Computed values

orthorhombic Au1 Cu1 Pt1 Zn1 (Pmmm, No. 47) / r2SCAN / mean atoms-in-molecules (AIM) charge on Pt -0.58 e / mean atoms-in-molecules (AIM) charge on Cu 0.33 e / mean atoms-in-molecules (AIM) charge on Au -0.42 e / mean atoms-in-molecules (AIM) charge on Zn 0.66 e
rhombohedral C3 Cr4 N1 (R3m, No. 160) / r2SCAN / rigidity modulus 238 GPa / Young's modulus E 573 GPa
tetragonal Be2 Ir2 Mg1(210) surface (P4/mbm, No. 127) / r2SCAN / work function φ 4.2 eV
triclinic Cu1 Hg8 Se12 Zn3 (P1, No. 1) / r2SCAN+rVV10 / net magnetization 0.0 μB/atom
rhombohedral Bi1 Pu3 Se8 Tl3 (R-3m, No. 166) / r2SCAN+rVV10 / Pu 6d orbital occupancy per atom 2.2 / Pu 5f orbital occupancy per atom 5.2 / DOS-weighted average of E − EF over occupied Pu 5f states -1.19 eV / Se 4p orbital occupancy per atom 4.4 / DOS-weighted average of E − EF over occupied Se 4p states -2.45 eV
orthorhombic C1 Sb2 Sc1 Y3 (Immm, No. 71) / r2SCAN / normalized volume derivative of the magnetic moment, (V/M)(dM/dV) 0.85 / bulk modulus −V(∂P/∂V) 78.0 GPa
triclinic Ba2 O8 Se3 (P-1, No. 2) / r2SCAN shifted to the HSE06 gap / refractive index n (λ → ∞) 1.76 / high-frequency relative permittivity 3.11 / real refractive index (589 nm) 1.80 / optical birefringence (λ → ∞) 0.101 / 589 nm birefringence 0.116 / Abbe number Vd 34
tetragonal Ba2 La1 Pd1 (P4/nmm, No. 129) / r2SCAN / energy above the convex hull 40 meV/atom / cohesive energy per atom 3.41 eV per atom / theoretical density 4.64 g/cm3